We ran r2SCAN+rVV10 on Ge2SeTe [P2_1/m] and found that its volume of the unit cell is 205.3 Å³ and its number of formula units Z is 2.
When HfS4Se2Zr2 [P-3m1] is calculated with rev-vdW-DF2, the volume of the unit cell (9 atoms) is 208.2 Å³.
When Y2Au2Te [P-6m2] is calculated with HSE, the volume of the unit cell (Z = 1) is 133.6 Å³.
When AlMnMo2Si2Ti2 [I4/m] is calculated with r²SCAN, the volume of the unit cell is 463.4 Å³, the number of atoms in the cell is 32 and the volume per atom is 14.48 Å³.